K$_{2}$Se (110) with a ZnSe (110) overlayer / r2SCAN+rVV10 / work of separation per unit area 0.554 J/m^2 / minimum atom–atom distance between film and substrate 2.48 Å / interface dipole potential step ΔV 2.35 eV
VAl$_{2}$ (space group P6/mmm) / HSE06 hybrid DFT (remark: without LO-TO splitting) / ω$_{max}$(Γ) 398 cm⁻¹
Ba$_{2}$EuNbO$_{6}$ (space group C2/c) / r2SCAN meta-GGA / phonon cutoff frequency 773 cm⁻¹ / average phonon wavenumber 263 cm⁻¹ / equivalent Debye temperature for the first phonon frequency moment 504 K / width of the widest forbidden frequency range between phonon bands 149 cm⁻¹ / zero-point energy correction 48.9 meV/atom / constant-volume specific heat (Cv, 298 K) 0.344 J g⁻¹ K⁻¹
Th$_{2}$Ta$_{2}$C$_{3}$ (space group C2/m) / DFT (PBEsol) / formation energy from the elements -0.44 eV per atom
columbite cobalt niobate / r2SCAN+U / ratio of bulk to shear moduli (K/G) 2.28 / longitudinal sound velocity 6.81 km/s / transverse speed of sound 3.58 km/s / mean sound speed 4.00 km/s / Debye temp. 529 K / theoretical minimum κ$_{L}$ 1.5 W/(m K)
CaReF$_{6}$ (space group R-3) / r2SCAN meta-GGA / ΔE$_{hull}$ 0.0 meV/atom / cohesive energy per atom 4.92 eV per atom / mass density 4.29 g/cm3 / DFT+SOC formation energy -3.050 eV per atom
(110)-oriented yttrium dodecaboride surface (space group Fm-3m), half a layer of YB$_{2}$ termination above 5 B / r2SCAN meta-GGA / surface formation energy 2.65 J/m^2
GeSb$_{2}$Te$_{4}$ (0001) with a tetragonal MoO$_{2}$ (101) overlayer / r2SCAN+rVV10 / minimum atom–atom distance between film and substrate 2.80 Å